{"formula": "MgMnCo2", "sg": "P4/mmm", "xc": "r²SCAN", "volume [Å³/atom]": 12.5}
{"formula": "Na2TeF6", "sg": "P-31m", "xc": "r2SCAN shifted to the HSE06 gap", "onset of direct absorption at 1 per μm [eV]": 5.42, "calculated onset above band gap [eV]": 0.03, "onset of direct absorption at 10 per μm [eV]": 5.73, "direct absorption at 589 nm [per μm]": 0.00, "efficiency of an ideal solar cell 0.5 μm thick by direct absorption [%]": 0.0}